crystal; symmetry; theory; result
CaLi2InS4; #121; HSEsol; unit cell volume (Z = 2) 322.1 Å³
Cd2AsI; R3m; PBEsol+D3; unit cell volume (hexagonal axes, Z = 3) 374.3 Å³
2H-VS2; -; rVV10; unit-cell volume (6 atoms) 107.6 Å³
BaZnF4; Cmc21; GGA-PBEsol; "volume of the unit cell 354.0 Å³; number of atoms in the cell 24; volume per atom 14.75 Å³"
MoRh2Zn; #123; r²SCAN; unit cell volume (Z = 1) 55.74 Å³
CePdCuGe2; I-4m2; r²SCAN; cell volume V (Z = 2) 183.9 Å³
Mg2InAlO5; #194; r²SCAN; "cell volume V 203.7 Å³; number of formula units Z 2"
cubic SrSnO3; Pm-3m; CHGNet 0.3.0 (machine-learned potential); conventional cell volume (5 atoms) 69.65 Å³
SrRhZn; #62; r²SCAN; "cell volume V 252.7 Å³; number of atoms in the cell 12"
HfAs; #129; AM05; unit cell volume (Z = 2) 76.68 Å³
TiSn3O8; #156; GGA-PBEsol; "cell volume (Z = 1) 331.3 Å³; volume per atom 27.61 Å³"
LaAu2; #65; GGA-PBEsol; conventional cell volume (6 atoms) 139.3 Å³
BaCaSi; Pnma; LAK; "volume of the unit cell 399.8 Å³; number of atoms in the cell 12"
Tm2CdS4; Fd-3m; revPBE+D3; "cell volume 1340 Å³; number of atoms in the cell 56"
Bi3SbO2Te4; #8; MACE-MPA-0+D3(BJ) (machine-learned potential); volume of the unit cell (20 atoms) 562.4 Å³
BaAgO2; #65; HSE; "unit cell volume (Z = 2) 133.8 Å³; volume per atom 16.72 Å³"
A-type Dy2O3; -; MACE-MPA-0 (machine-learned potential); "unit cell volume 68.44 Å³; number of atoms in the cell 5"
CdIn4P4Se; R3m; r²SCAN; unit cell volume (hexagonal axes, 30 atoms) 789.6 Å³
beta-Cr2N; -; GGA-PBE; "volume of the conventional unit cell 87.07 Å³; number of atoms in the cell 9"
NaGeO6I; #149; PBEsol+D3(BJ); "unit cell volume 110.1 Å³; number of atoms in the cell 9; volume per atom 12.23 Å³"
AlB2-type MgB2; #191; r²SCAN; volume of the unit cell (Z = 1) 28.56 Å³
AuIn4; #68; GGA-PBE; "volume of the unit cell (Z = 4) 518.0 Å³; volume per atom 25.90 Å³"
Al2SnSe4; #66; r2SCAN+rVV10; "volume of the conventional unit cell 712.0 Å³; number of atoms in the cell 28"
wurtzite CdS; -; CHGNet 0.3.0+D3(BJ) (machine-learned potential); "conventional cell volume 101.2 Å³; number of atoms in the cell 4"